First-principles data

Ge(SeO3)2 [P21/c], Tb on Ge's site, in the growth that favours it most by r2SCAN with HSE06 band edges -> formation energy (charge +3, Fermi level at VBM) 3.13 eV, formation energy (charge +2, Fermi level at VBM) 2.79 eV, formation energy (charge 0, Fermi level at VBM) 3.62 eV, formation energy (charge -1, Fermi level at VBM) 4.94 eV
Ba2OTe [P4/nmm], point defect K_Ba, Wyckoff position 2a at (0.75, 0.25, 0), chemical potentials most favourable to the defect by r2SCAN+rVV10 with HSE06 band edges (remark: further charges may be stable) -> formation energy (charge 0, Fermi level at VBM) 1.42 eV, formation energy (charge -1, Fermi level at VBM) 1.67 eV
orpiment (arsenic trisulfide), point defect Sn_As, 4e (0.38, 0.18, 0.01), under optimal growth conditions for forming this defect by r2SCAN+rVV10 with HSE06 band edges -> formation energy (charge +1, Fermi level at VBM) 0.61 eV, formation energy (charge 0, Fermi level at VBM) 1.29 eV, formation energy (charge -1, Fermi level at VBM) 2.33 eV
calcium magnesium silicide [Pnma], point defect N_Si, Δμ at the growth limit of lowest defect ΔH_f by r2SCAN with HSE06 band edges -> formation energy (charge +1, Fermi level at VBM) 1.72 eV, formation energy (charge 0, Fermi level at VBM) 1.80 eV, formation energy (charge -1, Fermi level at VBM) 2.36 eV
BaC4Mg3O12 [R32], point defect F_O, 9e (0.87, 0, 0.5), under optimal growth conditions for forming this defect by r2SCAN with HSE06 band edges -> formation energy (charge +1, Fermi level at VBM) -1.20 eV, formation energy (charge 0, Fermi level at VBM) 2.29 eV, formation energy (charge -1, Fermi level at VBM) 6.42 eV
TiSnO3 [P21/m], interstitial O, in the growth that favours it most by r2SCAN+rVV10 with HSE06 band edges -> formation energy (charge -2, Fermi level at VBM) 4.65 eV
N2OZr2 [P1], point defect O_N, Wyckoff position 1a at (0.49, 0.8, 0.52), chemical potentials most favourable to the defect by r2SCAN with HSE06 band edges -> formation energy (charge +1, Fermi level at VBM) -2.26 eV
MgTe2O5 [Pbcn], interstitial Te, in the growth that favours it most by r2SCAN with HSE06 band edges (remark: further charges may be stable) -> formation energy (charge -2, Fermi level at VBM) 7.90 eV, formation energy (charge -3, Fermi level at VBM) 10.62 eV, formation energy (charge -4, Fermi level at VBM) 12.90 eV
As2CaZn2 [P-3m1], point defect La_Ca, Δμ at the growth limit of lowest defect ΔH_f by r2SCAN with HSE06 band edges -> formation energy (charge +1, Fermi level at VBM) -0.36 eV, formation energy (charge 0, Fermi level at VBM) 0.91 eV
Cd4MgSe5 [I-4], point defect Nd_Cd, Δμ at the growth limit of lowest defect ΔH_f by r2SCAN+rVV10 with HSE06 band edges -> formation energy (charge +1, Fermi level at VBM) -0.30 eV, formation energy (charge 0, Fermi level at VBM) 1.62 eV
TaON [C2/m], N on O's site, site 4i at 0.36 0 0.79, in the growth that favours it most by r2SCAN with HSE06 band edges -> formation energy (charge +3, Fermi level at VBM) 0.25 eV, formation energy (charge +2, Fermi level at VBM) 0.81 eV, formation energy (charge -1, Fermi level at VBM) 2.92 eV
bismuth tetratitanate [C2/c], point defect Bi_Ti, Wyckoff position 8f (0.15, 0.26, 0.02), at the chemical potential limit most favorable to the defect by r2SCAN with HSE06 band edges -> formation energy (charge +1, Fermi level at VBM) 0.09 eV, formation energy (charge 0, Fermi level at VBM) 2.27 eV, formation energy (charge -1, Fermi level at VBM) 3.67 eV
Cs3LiO16Ti7 [P1], point defect Li_Ti, Wyckoff position 1a at (0.2, 0.1, 0.62), chemical potentials most favourable to the defect by r2SCAN with HSE06 band edges -> formation energy (charge 0, Fermi level at VBM) 4.17 eV, formation energy (charge -3, Fermi level at VBM) 8.17 eV
α-beryllium chloride, point defect O_Cl, Δμ at the growth limit of lowest defect ΔH_f by r2SCAN+rVV10 with HSE06 band edges -> formation energy (charge +1, Fermi level at VBM) 1.88 eV, formation energy (charge 0, Fermi level at VBM) 3.21 eV, formation energy (charge -1, Fermi level at VBM) 5.82 eV
CaFe2O4-type strontium yttrium oxide, point defect Cl_O, 4c site at fractional coordinates (0.07, 0.25, 0.58), growth optimized for forming this defect by r2SCAN with HSE06 band edges (remark: further charges may be stable) -> formation energy (charge +1, Fermi level at VBM) -2.02 eV
Cd2OSe [I-42d], Se on Cd's site, in the growth that favours it most by r2SCAN with HSE06 band edges (remark: further charges may be stable) -> formation energy (charge +2, Fermi level at VBM) 0.73 eV, formation energy (charge +1, Fermi level at VBM) 1.18 eV
AsGa4Sb3 [P-43m], point defect As_Ga, Δμ at the growth limit of lowest defect ΔH_f by r2SCAN+rVV10 with HSE06 band edges (remark: further charges may be stable) -> formation energy (charge +2, Fermi level at VBM) 1.54 eV, formation energy (charge +1, Fermi level at VBM) 1.49 eV, formation energy (charge 0, Fermi level at VBM) 1.77 eV
CuLaS2 [P21/c], point defect La_i, Δμ at the growth limit of lowest defect ΔH_f by r2SCAN with HSE06 band edges -> formation energy (charge +3, Fermi level at VBM) 0.95 eV, formation energy (charge +2, Fermi level at VBM) 2.37 eV, formation energy (charge 0, Fermi level at VBM) 6.15 eV, formation energy (charge -1, Fermi level at VBM) 8.19 eV, formation energy (charge -2, Fermi level at VBM) 10.67 eV
BiRuSe [P21/c], point defect As_Se, Δμ at the growth limit of lowest defect ΔH_f by r2SCAN with HSE06 band edges -> formation energy (charge 0, Fermi level at VBM) 0.77 eV, formation energy (charge -1, Fermi level at VBM) 0.77 eV
N6OP4 [Pnnm], point defect N_i, reservoirs: phases into which the host would decompose by r2SCAN with HSE06 band edges -> formation energy (charge +1, Fermi level at VBM) 2.61 eV, formation energy (charge 0, Fermi level at VBM) 4.17 eV, formation energy (charge -1, Fermi level at VBM) 7.32 eV
CaMgSe2 [R-3m], point defect Br_Se, Δμ at the growth limit of lowest defect ΔH_f by r2SCAN with HSE06 band edges -> formation energy (charge +1, Fermi level at VBM) -1.89 eV, formation energy (charge 0, Fermi level at VBM) 1.45 eV
defect chalcopyrite Al2CdTe4 [I-4], point defect Te_Al, 2b site (0, 0, 0.5), under growth conditions most favorable to the defect by r2SCAN+rVV10 with HSE06 band edges -> formation energy (charge +2, Fermi level at VBM) 0.59 eV, formation energy (charge +1, Fermi level at VBM) 0.54 eV, formation energy (charge 0, Fermi level at VBM) 1.51 eV, formation energy (charge -1, Fermi level at VBM) 2.97 eV, formation energy (charge -2, Fermi level at VBM) 5.12 eV
S4SnSr2 [Ama2], point defect Sn_S, 8c site at fractional coordinates (0.05, 0.27, 0.16), growth optimized for forming this defect by r2SCAN+rVV10 with HSE06 band edges -> formation energy (charge -2, Fermi level at VBM) 8.68 eV
Ni3S8Ta2 [Pbam], point defect Ta_i, Δμ at the growth limit of lowest defect ΔH_f by r2SCAN with HSE06 band edges (remark: further charges may be stable) -> formation energy (charge +3, Fermi level at VBM) 0.56 eV